{"formula": "tetragonal Ti2Ni9Al", "sg": "P4/mmm, #123", "xc": "DFT (r2SCAN)", "bulk modulus B [GPa]": 211}
{"formula": "GaAs(110) (F-43m) with a ThGe(100) (Fm-3m) overlayer", "xc": "r2SCAN+rVV10", "d_min (film–substrate) [Å]": 2.56, "interface dipole potential step ΔV [eV]": -0.44}
{"formula": "orthorhombic Ti2VPt5", "sg": "Ibam, #72", "xc": "DFT (r2SCAN)", "modulus of the V atomic spin moment with SO coupling [μB]": 1.42}
{"formula": "rhombohedral FeV(BO3)2", "sg": "R-3, #148", "xc": "r2SCAN+U", "G-modulus [GPa]": 101, "elastic modulus [GPa]": 259}
{"formula": "cubic Na3HPo", "sg": "Pm-3m, #221", "xc": "r2SCAN+SOC", "energy separation of the spin-split valence bands [meV]": 0.00, "valence-band spin-splitting constant [eV Å]": 0.00, "CB spin splitting [meV]": 0.00, "conduction band spin splitting parameter α_c [eV Å]": 0.00}
{"formula": "triclinic AgSnF6", "sg": "P-1, #2", "xc": "hybrid DFT (HSE06)", "birefringence at 193 nm from the HSE06 band structure": 0.276, "real part of the complex refractive index at 193 nm from HSE06 bands": 1.41}
{"formula": "monoclinic CsAgBiCl6", "sg": "C2, #5", "xc": "hybrid DFT (HSE06)", "maximum absolute local magnetic moment on Ag (atomic-sphere integration) [μB]": 0.43, "maximum absolute local magnetic moment on Cl (atomic-sphere integration) [μB]": 0.13}
{"formula": "CsPb(BF4)3", "sg": "Cm", "xc": "DFT (r2SCAN)", "V_zz(Cs) [×10²¹ V/m²]": -5.99, "η_Q(Cs)": 0.32, "modulus of the cesium nuclear quadrupole coupling e²Qq/h [MHz]": 0.497, "Cs NQR frequency ν_NQR (highest line) [MHz]": 0.105, "V_zz(Pb) [×10²¹ V/m²]": 4.64, "η_Q(Pb)": 0.38}
{"formula": "orthorhombic mercuric sulfide", "sg": "Pnma, #62", "case": "temperature: 900, bands: hse06, carriers: electrons, doping: 19", "xc": "r2SCAN's bands fitted to HSE06's (with spin-orbit coupling)", "electronic band gap used (HSE06 hybrid functional, spin-orbit effects included) [eV]": 2.34}
{"formula": "rhombohedral MgRh2Bi4", "sg": "R-3m, #166", "xc": "r2SCAN+rVV10", "G-modulus [GPa]": 23.1, "elastic modulus [GPa]": 63.3, "Poisson ratio": 0.37, "ρ [g/cc]": 10.5, "incompressibility K [GPa]": 79.7, "elastic anisotropy index Aᵁ": 1.6}
{"formula": "AlAs0.75P0.25/Al0.1875Ga0.8125As0.6875P0.3125 on GaAs(001)", "xc": "HSE06+SOC", "CBO (Al0.1875Ga0.8125As0.6875P0.3125 − AlAs0.75P0.25) [eV]": 0.309, "VBO (AlAs0.75P0.25 − Al0.1875Ga0.8125As0.6875P0.3125) [eV]": -0.474, "calculated E_g(AlAs0.75P0.25) [eV]": 1.941, "calculated E_g(Al0.1875Ga0.8125As0.6875P0.3125) [eV]": 1.776}
{"formula": "orthorhombic Nb2WCo4Ag", "sg": "Pmmm, #47", "case": "+3% uniaxial strain along [100], other dimensions held", "xc": "OFR2", "near-Fermi-level density of states (DOS, window half-width ≈ 0.2 eV) [states/eV per atom]": 0.923}
{"formula": "tetragonal ZnBeSe2", "sg": "I-42d, #122", "xc": "DFT (r2SCAN)", "electron effective mass in the ab plane [m₀]": 0.26, "m_e* along c [m₀]": 0.48}
{"formula": "tetragonal La2ThPN5", "sg": "I4/mcm, #140", "xc": "DFT (r2SCAN)", "V_zz(La) [×10²¹ V/m²]": -19.3, "η_Q(La)": 0.08, "modulus of the lanthanum nuclear quadrupole coupling e²Qq/h [MHz]": 96.1, "La NQR frequency ν_NQR (highest line) [MHz]": 20.6, "V_zz(Th) [×10²¹ V/m²]": -6.07, "η_Q(Th)": 0.00}
{"formula": "wilkmanite (trinickel tetraselenide)", "case": "(0 0 1) surface, Se-terminated, with Ni beneath", "xc": "DFT (r2SCAN)", "isotropic part of the surface stress tensor (positive for tension) [N/m]": 2.0}
{"formula": "hexagonal YbGa2", "sg": "P63/mmc, #194", "xc": "DFT (r2SCAN)", "bulk modulus B [GPa]": 65}